First-principles data

With r²SCAN, we obtain for IrPd₃Pt₄ in I4/mmm a calculated band gap of 0.00 eV.
Experiment gives S (orthorhombic, Fddd) at ambient pressure a band gap of 2.6 eV. With HSE06+D3, we obtain for S in Cmme (under 0.5 GPa pressure) a calculated band gap of 1.73 eV.
Calculations on a sheet of Ni2TeSe3 in R-3m (1 layer) with optPBE-vdW yield a calculated band gap of 0.00 eV.
Calculations on Al2Rh in C2/m with r²SCAN yield a calculated band gap of 0.00 eV.
Calculations on O₆RbTe₂Y in Pnma with HSE yield a calculated band gap of 4.29 eV.
Calculations on As₂Ga₃P in Imm2 (same cell size and shape as Al₃PAs₂) with HSE yield a calculated band gap of 1.76 eV.
With HSE, we obtain for orthorhombic Gd₂Mo₃O₁₂ a calculated band gap of 5.10 eV.
Calculations on BaCu₂O₂ in I4₁/amd ((110) in-plane biaxial strain of -1.5%) with HSEsol yield a calculated band gap of 2.46 eV.
Calculations on Ca2AuCu in P4/mmm with HSE yield a calculated band gap of 0.00 eV.
With WC, we obtain for K5AgO2Po in P4/mmm a calculated band gap of 1.41 eV.
Calculations on Sc₆SeTe₂ in C2/m with r²SCAN yield a calculated band gap of 0.00 eV.
Calculations on AlCoGaSc₄Zn in R3m (m/n superlattice, m = 1, n = 1) with GGA-PBEsol yield a calculated band gap of 0.00 eV.
With SCAN, we obtain for NbIr3 in Pm-3m (+2% uniaxial strain along [111]) a calculated band gap of 0.00 eV.
With WC, we obtain for GeSSc₂ in R3̄m a calculated band gap of 0.00 eV.
Calculations on K₄La₃PuTe₈ in R3̄m with r2SCAN+rVV10 yield a calculated band gap of 0.85 eV.
With HSE, we obtain for LiCa2NpSe4 in P2/m a calculated band gap of 1.19 eV.
In the lab, MgO (Fm-3m) shows a band gap of 8.0 eV (probably optical gap). Calculations on B8 MgO with GGA-PBEsol yield a calculated band gap of 2.94 eV.
Calculations on Hf₂Se₃ in Cc with HSE yield a calculated band gap of 0.00 eV.
Calculations on Y3RuI3 in P21/m with HSE yield a calculated band gap of 0.00 eV.
When GaAs0.5Sb0.5 (alloy, F-43m) is measured, the band gap is 0.81 eV. With B1WC, we obtain for AsGa₂Sb in P4̄m2 a calculated band gap of 0.73 eV.
Calculations on F₁₂MnP₂ in P1̄ with HSE yield a calculated band gap of 7.36 eV.
Calculations on B₃InN₃Sb₂ScTe₆ in P3 with HSE yield a calculated band gap of 0.68 eV.
Calculations on BaF₄Sr in I4₁/amd with r²SCAN yield a calculated band gap of 7.39 eV.
Calculations on TiZn₂Zr in P4mm (same cell size and shape as Mg₂ZrTi) with WC yield a calculated band gap of 0.00 eV.